First-principles data

Compound	Symmetry	Case	Method	Remark	Result	expt.
As<sub>2</sub>Ba<sub>5</sub>OS	Cmc2<sub>1</sub>, No. 36	-	r2SCAN+rVV10	-	mean atoms-in-molecules (AIM) charge on Ba 1.34 e; mean atoms-in-molecules (AIM) charge on As -1.89 e; mean atoms-in-molecules (AIM) charge on O -1.45 e; mean atoms-in-molecules (AIM) charge on S -1.45 e	-
niobium tungsten carbide (Nb<sub>5</sub>WC<sub>3</sub>)	P3m1, No. 156	-	r2SCAN meta-GGA	-	bulk resistivity at room temperature 21.8 μΩ-cm	-
AgAl6	R-3	-	r2SCAN meta-GGA	-	ε′(633 nm) -33; imaginary permittivity ε″ at 633 nm 33	-
intermetallic Ti<sub>2</sub>NiGa<sub>3</sub>	Pmm2, No. 25	-	r2SCAN meta-GGA	-	bulk modulus K 137 GPa	-
titanium chromium antimonide (Ti<sub>10</sub>CrSb<sub>5</sub>)	I422, No. 97	-	r2SCAN meta-GGA	-	mean atoms-in-molecules (AIM) charge on Ti 0.95 e; mean atoms-in-molecules (AIM) charge on Cr -0.93 e; mean atoms-in-molecules (AIM) charge on Sb -1.72 e	-
yttrium scandium aluminum nitride (Y<sub>2</sub>ScAlN)	P4/mmm, No. 123	-	r2SCAN meta-GGA	-	ρλ along the worst axis 20.3 ×10⁻¹⁶ Ω m²	-
wolframite-type MgWO4	P2/c	-	r2SCAN+U	-	theoretical density 6.89 g/cc; decomposition energy (negative if stable) -100 meV per atom	density = 6.89 g/cm³
scandium zirconium oxide (Sc<sub>2</sub>Zr<sub>5</sub>O<sub>13</sub>)	R3, No. 146	-	r2SCAN meta-GGA	-	theoretical density 5.48 g/cc; decomposition energy (negative if stable) 42 meV per atom; cohesion energy 7.40 eV atom⁻¹	Sc2Zr5O13 (R-3): density = 5420 kg/m³, or 5.42 g/cm³
Au2O3	Fdd2	at 600 K	r2SCAN meta-GGA	-	median phonon group velocity (heat-carrying modes, κ<sub>max</sub> direction) 1.8 km/s; median phonon scattering time for heat-carrying modes in the direction of best heat conduction 22 ps	-
ordered Hg<sub>0.75</sub>Cd<sub>0.25</sub>S	I-42m, No. 121	(101) surface, outermost layer a half-occupied layer of Hg, subsurface S, Hg, S and Cd, from the bulk band edges	r2SCAN+rVV10	-	surface EA 6.05 eV	-
β-Ga<sub>2</sub>O<sub>3</sub>	C2/m, No. 12	calcium incorporated on the gallium sublattice next to indium incorporated on the gallium sublattice (Ca<sub>Ga</sub>–In<sub>Ga</sub>)	PBE0	-	binding energy E<sub>b</sub> for (Ca<sub>Ga</sub>–In<sub>Ga</sub>)<sup>•</sup> from Ca<sub>Ga</sub><sup>•</sup> + In<sub>Ga</sub><sup>×</sup> (positive if bound) 0.06 eV; binding energy E<sub>b</sub> for (Ca<sub>Ga</sub>–In<sub>Ga</sub>)<sup>×</sup> from Ca<sub>Ga</sub><sup>×</sup> + In<sub>Ga</sub><sup>×</sup> (positive if bound) 0.03 eV; binding energy E<sub>b</sub> for (Ca<sub>Ga</sub>–In<sub>Ga</sub>)′ from Ca<sub>Ga</sub>′ + In<sub>Ga</sub><sup>×</sup> (positive if bound) 0.02 eV	-
ordered In<sub>0.5</sub>Al<sub>1.5</sub>NP	P3m1, No. 156	-	MS0	-	ΔH<sub>f</sub> -0.54 eV atom⁻¹	-
A-site-ordered perovskite Cu<sub>3</sub>DyMn<sub>4</sub>O<sub>12</sub>	-	-	r2SCAN+U	4f levels left out	total moment (4f moments not included) 10.00 μB per formula unit; μ₀M (excl. 4f moments) 0.61 T; spin polarization P at E<sub>F</sub> (%, excl. 4f moments) 100	-
intermetallic Ca<sub>2</sub>MgBi<sub>2</sub>	Cmc2<sub>1</sub>, No. 36	-	r2SCAN+rVV10	-	bulk modulus K 33 GPa	-
intermetallic Rh<sub>2</sub>VSn	I4/mmm, No. 139	119Sn nuclear gamma resonance (NGR) spectrum	r2SCAN meta-GGA	-	Sn Mössbauer isomer shift with respect to CaSnO<sub>3</sub> or SnO<sub>2</sub> 1.36 mm/s; Mössbauer quadrupole splitting of tin 0.06 mm/s; zz component of the Sn electric-field-gradient tensor in its principal axis system -0.70 ×10²¹ V/m²; asymmetry parameter of the electric field gradient at Sn 0.00	-
lanthanum iron iodide (La<sub>2</sub>Fe<sub>2</sub>I)	P6<sub>3</sub>/mmc, No. 194	-	r2SCAN+rVV10	-	DOS(E<sub>F</sub>) (with SOC) 0.37 per eV per atom	-
GeSiTe<sub>3</sub>	R3m, No. 160	-	r2SCAN+D4	-	ΔH<sub>f</sub> 0.01 eV atom⁻¹	-
calcium gallium germanide (Ca<sub>3</sub>Ga<sub>3</sub>Ge<sub>2</sub>)	Cmcm, No. 63	-	r2SCAN meta-GGA	-	ε″ (interband, 3 eV) 15; ε″ (interband, 5 eV) 6.8	-
BrClEu<sub>2</sub>F<sub>2</sub>	P4mm, No. 99	temperature: 300 K	r2SCAN meta-GGA	-	phonon frequency below which 50% of the heat is carried for a grain size of 100 nm 57 cm-1; phonon frequency below which 90% of the heat is carried for a grain size of 100 nm 230 cm-1	-
intermetallic Zr<sub>2</sub>Ta<sub>2</sub>Ru	I4/mmm, No. 139	-	r2SCAN meta-GGA	-	shear modulus 64.2 GPa; modulus of elasticity 170 GPa; Poisson's ratio (μ) 0.32; theoretical density 11.5 g/cc; K 162 GPa; elastic anisotropy (universal index) 0.02	-
Cu9SbAs2S12	I-42m	-	the study of doping limits (r2SCAN, against HSE06's band edges)	-	n-type doping limit below the conduction band minimum -0.01 eV; lowest Fermi level attainable by p-type doping, referenced to the VBM -1.16 eV; lower of the n-type and p-type doping limits -1.16 eV	-
C<sub>5</sub>H<sub>6</sub>N<sub>2</sub>O<sub>5</sub>	P-1, No. 2	under an applied pressure of 4 GPa	evGW0@r2SCAN	-	computed direct gap E<sub>g</sub>,dir 5.163 eV	-
CaPdSn6	Amm2	-	r2SCAN meta-GGA	-	ρλ along the worst axis 22.6 ×10⁻¹⁶ Ω m²	-
silver indium fluoride (Ag<sub>3</sub>InF<sub>6</sub>)	R3, No. 146	-	r2SCAN+rVV10	-	energy separation to the next conduction band at the CBM 4.79 eV; closest approach in energy of the top valence band to the next lower band around the VBM 0.00 eV; minimum eigenvalue of the hole effective-mass tensor 6.38 m_e; maximum eigenvalue of the hole effective-mass tensor 23.14 m_e; magnitude of the exchange splitting of the valence band edge 0.00 eV; splitting between the top two valence bands at the VBM 0.02 eV	-
KO2	Immm	-	r2SCAN meta-GGA	-	bulk modulus K 27 GPa	-
intermetallic Hf<sub>5</sub>AgBi<sub>3</sub>	P6<sub>3</sub>/mcm, No. 193	-	r2SCAN meta-GGA	-	shear modulus 52 GPa; modulus of elasticity 136 GPa	-
Au3Ag2	C2/m	+1.2% biaxial strain in the (001) plane	r2SCAN meta-GGA	-	softest optical mode frequency at q = 0 (negative if unstable) 62.31 cm-1	-
C<sub>6</sub>H<sub>5</sub>FN<sub>2</sub>O	P2<sub>1</sub>/c, No. 14	-	r2SCAN+rVV10	-	distance to the convex hull 389 meV per atom; cohesion energy 4.94 eV atom⁻¹; theoretical density 1.60 g/cc	-
GaAlPSb	Pmm2	+1% biaxial strain in the (010) plane	PET-MAD-S 1.6 (machine-learned potential)	-	Tr(κ<sub>L</sub>)/3 at 300 K 25.60 W/m·K; lattice thermal conductivity (κ<sub>xx</sub> + κ<sub>yy</sub> + κ<sub>zz</sub>)/3 at 300 K with one isotope per element 26.26 W/m·K	-
BeF<sub>4</sub>H<sub>4</sub>LiN	Pna2<sub>1</sub>, No. 33	-	r2SCAN meta-GGA	-	nearest-neighbour bond length d(N–H) 1.02 Å; nearest-neighbour bond length d(Be–F) 1.53 Å; nearest-neighbour bond length d(Li–F) 1.81 Å	-
intermetallic Sc<sub>8</sub>ZnGa<sub>2</sub>	C2/m, No. 12	-	r2SCAN meta-GGA	-	magnetic moment per atom 0.00 Bohr magnetons per atom	-
MgCrP4O12	C2/c	-	r2SCAN+U	-	zz component of the Mg electric-field-gradient tensor in its principal axis system 1.90 ×10²¹ V/m²; asymmetry parameter of the electric field gradient at Mg 0.22; magnitude of the Mg quadrupole coupling constant 9.16 MHz; highest NQR transition frequency for Mg 2.72 MHz; zz component of the Cr electric-field-gradient tensor in its principal axis system -7.18 ×10²¹ V/m²; asymmetry parameter of the electric field gradient at Cr 0.24	-